[r²SCAN+U shifted to the HSE06 gap] Ba3Ti2MoO9 (C2/m, no. 12): calculated optical absorption onset relative to Eg = 1.38 eV, optical absorption edge at 10 μm⁻¹ (direct transitions only) = 2.22 eV, coefficient of direct absorption for 589 nm light = 0.26 per μm, ideal solar conversion efficiency of a 0.5 micron thick PV cell without phonon-assisted absorption = 5.8 %
[r²SCAN+rVV10 shifted to the HSE06 gap] Rb2LaUTe4 (P2/m, no. 10): calculated optical absorption onset relative to Eg = 0.05 eV, optical absorption edge at 10 μm⁻¹ (direct transitions only) = 3.43 eV, coefficient of direct absorption for 589 nm light = 3.3 per μm, ideal solar conversion efficiency of a 0.5 micron thick PV cell without phonon-assisted absorption = 30.0 %